Simulation summary

## BaAl2S4 (Cccm)
r2SCAN+rVV10 results
isochoric heat capacity (50 K): 39.2 J/(mol K)
isochoric heat capacity (100 K): 82.6 J/(mol K)
isochoric heat capacity (200 K): 130.9 J/(mol K)
isochoric heat capacity (298 K): 151.2 J/(mol K)
isochoric heat capacity (600 K): 168.0 J/(mol K)
isochoric heat capacity (1000 K): 172.2 J/(mol K)

## YTi2O5 (Pmmn)
r2SCAN+U results
energy above hull: 87 meV/atom
states at Fermi level: 0.26 per eV per atom
unenhanced Sommerfeld coefficient: 4.96 mJ/(mol K²)
density: 4.32 g/cm³

## ScIrCoGe (F-43m)
PBEsol+DMFT results
electronic heat capacity coefficient γ: 33.916 mJ/(mol K²)

## TbOs2Si2 (I4/mmm)
DFT (r2SCAN) results
remark: 4f levels left out
energy above hull: 0.0 meV/atom
states at Fermi level: 0.50 per eV per atom
unenhanced Sommerfeld coefficient: 5.90 mJ/(mol K²)
density: 11.84 g/cm³
formation energy with spin-orbit coupling: -0.796 eV/atom